Simulation summary

HgNaAs in P4/nmm
functional: PBE+D3(BJ)
unit cell volume (6 atoms): 139.4 Å³
volume per atom: 23.23 Å³

ZrSi3C2Ge2 in R3m
functional: PBEsol
volume of the conventional unit cell (hexagonal axes): 356.4 Å³
number of atoms in the cell: 24

SnPdTb in Pnma
functional: r2SCAN
volume of the conventional unit cell: 265.3 Å³
number of atoms in the cell: 12

BiOsCa2O6 in R-3
functional: PBEsol
remark: doubtful: the cell isn't fully relaxed
volume of the conventional unit cell (hexagonal axes): 404.9 Å³
number of formula units Z: 3

Sn2Pb2HgTe5 in Imm2
functional: HISS
conventional cell volume (Z = 2): 651.4 Å³

Hf15Bi6CsN12 in P-31m
functional: PBEsol
volume of the unit cell: 596.0 Å³
number of formula units Z: 1
volume per atom: 17.53 Å³

Rb2PbF6 (rubidium hexafluoroplumbate(IV)) in P-3m1
functional: r²SCAN+rVV10
unit-cell volume (9 atoms): 151.7 Å³

Ni5SiAs in P4/mmm
functional: r2SCAN
conventional cell volume (Z = 1): 80.99 Å³

Zr5Nb3N8 in Im-3m
functional: r2SCAN
unit cell volume (64 atoms): 738.6 Å³

RhTl2S3 in P2_1/m
functional: r2SCAN
cell volume V: 264.1 Å³
number of formula units Z: 2
volume per atom: 22.01 Å³

Cu2Mg in I4/mmm
functional: PET-OMat-S (machine-learned potential)
cell volume: 84.75 Å³
number of atoms in the cell: 6

TiBi2PbO6 in R3
functional: r2SCAN
unit-cell volume (hexagonal axes): 453.1 Å³
number of formula units Z: 3

Al2PbS4 in P4/nbm
functional: PET-MAD-S 1.6 (machine-learned potential)
unit cell volume (Z = 2): 325.6 Å³

ZnTeO3 (zinc tellurite) in Pbca
functional: r2SCAN
cell volume: 576.0 Å³
number of atoms in the cell: 40

Pb2HfSnO6 in R3
functional: r2SCAN
cell volume V (hexagonal axes, Z = 3): 417.0 Å³
volume per atom: 13.90 Å³

Bi2TlCl7 in Cmcm
functional: PBE
unit cell volume (40 atoms): 1538 Å³

Ca2SeH2 in I4/mmm
functional: HSE06
conventional cell volume (10 atoms): 168.9 Å³

Ru2LaSi in Cmcm
functional: r2SCAN
unit-cell volume (16 atoms): 304.4 Å³
volume per atom: 19.02 Å³

Bi2ZnSn2 in I4/mmm
functional: HSE06
volume of the unit cell: 291.8 Å³
number of formula units Z: 2

Ta2SrBaO6 in Amm2
functional: PBE
cell volume V (20 atoms): 273.8 Å³

rock-salt LaSe in Fm-3m
functional: r2SCAN
conventional cell volume: 227.7 Å³
number of formula units Z: 4
volume per atom: 28.46 Å³

ReSm3O8 in P2_1/c
functional: r2SCAN
volume of the conventional unit cell: 614.4 Å³
number of formula units Z: 4

hexagonal InNi2 in P6_3/mmc
functional: AM05
unit cell volume (6 atoms): 80.60 Å³
volume per atom: 13.43 Å³

Sc5AsSe5 in C2/m
functional: r2SCAN
cell volume V: 482.5 Å³
number of atoms in the cell: 22

tetragonal BaTiO3 in P4mm
functional: r2SCAN
unit-cell volume: 64.90 Å³
number of formula units Z: 1

MnSc2SiN4 in P-6m2
functional: SevenNet-l3i5 (machine-learned potential)
remark: doubtful: it relaxed to a cell whose proportions differ from the given one's by over 8%
cell volume (8 atoms): 91.51 Å³

ZrGe2SiO8 in P2/m
functional: PBE
conventional cell volume: 246.5 Å³
number of formula units Z: 2
volume per atom: 10.27 Å³

Al3GaPSb3 in Cm
functional: PBEsol
volume of the conventional unit cell (16 atoms): 425.7 Å³
volume per atom: 26.61 Å³

ordered CuCl0.8Br0.2 in I4/mmm
functional: r2SCAN
unit cell volume: 340.9 Å³
number of atoms in the cell: 20

ScCoTiSi2 in C2/m
functional: r2SCAN
unit-cell volume (20 atoms): 296.0 Å³

Ga4La in I4/mmm
functional: vdW-DF
unit cell volume (10 atoms): 226.9 Å³
volume per atom: 22.69 Å³

Zr4TaB2 in Pm
functional: r2SCAN
volume of the conventional unit cell (7 atoms): 120.4 Å³